Calculated properties

## monoclinic antimony phosphate (SbPO₄) (space group P2₁/m), (100) face
r2SCAN+rVV10 results
VBM depth below vacuum: 6.6 eV

## monoclinic ZnSiAsP (space group Cc), (010) face
r2SCAN+rVV10 results
VBM depth below vacuum: 5.6 eV

## stibioclaudetite (SbAsO₃), (010) face, outermost layer AsO, subsurface SbO, from the bulk band edges
r2SCAN+rVV10 results
VBM depth below vacuum: 5.9 eV

## monoclinic GaAl₂P₃ (space group Cc), (010) face, outermost layer GaAlP₂, subsurface Al₂P₂, from the bulk band edges
HSE06 results
VBM depth below vacuum: 6.0 eV

## tetragonal RuIn₃ (space group P4₂/mnm), (100) face, outermost layer RuIn₂, subsurface RuIn₂, from the bulk band edges
HSE06 results
VBM depth below vacuum: 4.3 eV

## epsilon-indium monoselenide, (0001) face, outermost layer Se, subsurface In, from the bulk band edges
HSE06 results
VBM depth below vacuum: 5.7 eV

## orthorhombic Te₂SeO₇ (space group Pmn2₁), (110) face, outermost layer O, subsurface O and O, from the bulk band edges
HSE06 results
VBM depth below vacuum: 8.2 eV

## tetragonal lutetium pyrogermanate, (101) face, outermost layer O, subsurface O, from the bulk band edges
HSE06 results
VBM depth below vacuum: 8.6 eV